Calculated properties

La3WN5 (I4/mcm, no. 140); DFT-r2SCAN; EFG Vzz (W) -5.43 ×10²¹ V/m²; asymmetry parameter of the electric field gradient at W 0.00
NaCdPSe4 (I-4, no. 82); DFT-PBEsol; heat of formation -0.41 eV/atom
BaHfSi3O9 (0001) (P-6c2, no. 188), outermost layer a half-occupied layer of BaHf, subsurface 3 O, from the bulk band edges; DFT-r2SCAN; surface ionization potential 3.74 eV
MnCo2ZnN (P4/mmm, no. 123); r2SCAN with spin–orbit coupling; spin magnetization μ₀M 1.24 T
C7H11Cl3O (P-1, no. 2); r2SCAN+rVV10 shifted to the HSE06 gap; E_onset (direct absorption, α = 1/μm) 5.06 eV; theoretical absorption onset energy minus bandgap 0.06 eV; E_onset (direct absorption, α = 10/μm) 7.05 eV; absorption coefficient at 589 nm from direct transitions 0.00 per μm; ideal PCE at 0.5 μm absorber thickness (direct transitions only) 0.0 %
Np2O5Cl4 (P-1, no. 2); r2SCAN+rVV10; heat of formation -2.11 eV/atom
Ta3W2Mo3 (Pmmm, no. 47); DFT-r2SCAN; real part of the dielectric constant at a wavelength of 633 nm -3.6; imaginary part of the dielectric function at 633 nm 20
ScIrCuSi2 (I-4m2, no. 119); DFT-r2SCAN; atomic volume 15.1 Å³/atom
AcBiSnO6 (P-31c, no. 163); r2SCAN shifted to the HSE06 gap; E_onset (direct absorption, α = 1/μm) 3.91 eV; theoretical absorption onset energy minus bandgap 0.51 eV; E_onset (direct absorption, α = 10/μm) 4.22 eV; absorption coefficient at 589 nm from direct transitions 0.00 per μm; ideal PCE at 0.5 μm absorber thickness (direct transitions only) 0.3 %
C19H17NO3 (P-1); r2SCAN+rVV10; electron occupation of the 2p subshell per carbon atom 2.7; VBM-referenced center of mass of the occupied C 2p partial DOS -5.41 eV; electron occupation of the 1s subshell per hydrogen atom 0.7; VBM-referenced center of mass of the occupied H 1s partial DOS -6.16 eV; electron occupation of the 2p subshell per oxygen atom 4.5; VBM-referenced center of mass of the occupied O 2p partial DOS -4.55 eV
PtIn2(110)/LaTe(100); r2SCAN+rVV10; interface separation energy 1.32 J/m^2; shortest nearest-neighbour distance across the interface 2.89 Å; contact potential difference Φ(PtIn2) − Φ(LaTe) 1.67 eV
Rb4SiO4 (P-1); HSE06@PBE; theoretical E_gap 4.28 eV
Cd2Ru(CN)6 (P-31m, no. 162); DFT-r2SCAN; EFG Vzz (Cd) 1.00 ×10²¹ V/m²; asymmetry parameter of the electric field gradient at Cd 0.00; EFG Vzz (Ru) -2.51 ×10²¹ V/m²; asymmetry parameter of the electric field gradient at Ru 0.00; absolute value of eQV_zz/h at the ruthenium nucleus 28.0 MHz; max. NQR freq. (Ru) 8.39 MHz
Zn4Ta2O9 (P-3c1, no. 165), temperature: 300; DFT-HSE06; lattice thermal conductivity along the c axis at 300 K (BTE, HSE06) 2.95 W/mK
Sc2AuZn2 (Cm); DFT-r2SCAN; reflectance (λ = 450 nm) 47 %; reflectance (λ = 550 nm) 52 %; reflectance (λ = 633 nm) 58 %; reflectance (λ = 650 nm) 59 %
CdPaF6 (Fm-3m, no. 225); r2SCAN shifted to the HSE06 gap; static index of refraction (electronic only) 1.42; clamped-ion dielectric permittivity ε(∞) 2.01; refractive index n (λ = 589 nm) 1.43; Abbe no. 62; E_onset (direct absorption, α = 1/μm) 5.37 eV; theoretical absorption onset energy minus bandgap 2.54 eV
β-Tl2UO2(TeO3)2; r2SCAN+rVV10; hull distance 0.0 meV per atom; cohesive energy of the solid 4.73 eV/atom; mass per unit volume 7.46 g/cm^3; formation enthalpy with spin-orbit coupling -1.746 eV/atom
Zr2AuGa3 (Cm); DFT-r2SCAN; real part of the dielectric constant at a wavelength of 633 nm 6.5; imaginary part of the dielectric function at 633 nm 20
Nb4AlC2 (Cmcm, no. 63); r2SCAN+DMFT at 600 K with a fixed double counting; minimum of the magnetic-ion character at the VBM and at the CBM (DMFT, 0 if gapless or if the gap is set by a wide band) 0.00 %
orthorhombic Sr2Si, self-localized electron; DFT-r2SCAN (remark: no self-trapped carrier was found); energy gain of the trapped state over the delocalized state 0.00 eV
NH4ZnBP2O8 (P-1); DFT-r2SCAN; energy separation ΔE to the next valence band 0.02 eV
Na2AuCuSe2 (C2/m, no. 12); SG4; average electron effective mass 0.23 m_e
Nb4RhPt3 (P4/mmm), (110) surface, 5.9 Å film; DFT-r2SCAN; electronic density of states near the Fermi level (within about 0.2 eV) 0.769 states/eV per atom
Cu3AsSe3S (Cm, no. 8); DFT-r2SCAN; lowest antisite pair formation energy 1.06 eV
AlVMoO7 (Pnma), holes; HSE06 with spin–orbit coupling; Seebeck coefficient α for a doping density of 1e+18/cm³ at 600 K 761 uV/K; Seebeck coefficient α for a doping density of 1e+19/cm³ at 600 K 562 uV/K; Seebeck coefficient α for a doping density of 1e+20/cm³ at 600 K 365 uV/K; Seebeck coefficient α for a doping density of 1e+21/cm³ at 600 K 173 uV/K
Ra2Cu2NpSe5 (C2/m, no. 12), 237Np Mössbauer effect; r2SCAN+rVV10; neptunium isomer shift referenced to NpAl2 6 mm/s
Hg2OTe (I-42d, no. 122); DFT-PBEsol; heat of formation -0.17 eV/atom
Mo3Se4S2 (P3m1, no. 156); HSE06 with spin–orbit coupling; intrinsic carrier conc. (T = 600 K) 3.4e+16 cm^-3; intrinsic carrier conc. (T = 900 K) 8.4e+17 cm^-3
RbLi6TaO6 (R-3m, no. 166); r2SCAN shifted to the HSE06 gap; no(589 nm) 1.83; refractive index at 589 nm for light polarized along c 1.80
AgGaGeO4 (I-4, no. 82), at 300 K; DFT-r2SCAN; a-axis κph within one 100 nm crystallite 2.0 W/mK; κL along b in a single 100 nm grain 2.0 W/mK; c-axis κph within one 100 nm crystallite 1.5 W/mK
MgAl2O4 spinel (Fd-3m); rVV10; effective isotropic shear modulus μ 97.7 GPa; isotropic modulus of elasticity E 248 GPa; isotropic transverse contraction ratio 0.271; single-crystal elastic constant C11 256 GPa; single-crystal elastic constant C12 143 GPa; single-crystal elastic constant C13 143 GPa; vs observed: shear modulus = 108.5 GPa (cubic), Young's modulus = 275 GPa (spinel, ceramic, 298 K, grain size 50-200 um), Poisson's ratio = 0.268 (cubic, 293 K, polycrystal average from single-crystal data), C11 = 279 GPa (spinel, single crystal, 298 K), C12 = 155.4 GPa (cubic, single crystal, 298 K)
ordered In0.125Ga0.875N (Cm, no. 8), N-on-In antisite; DFT-HSE06; (+/2+) double donor level above the valence band 0.75 eV; (+/2+) double donor level below the conduction band 1.94 eV; (0/+) donor level above the valence band 1.82 eV; (0/+) donor level below the conduction band 0.88 eV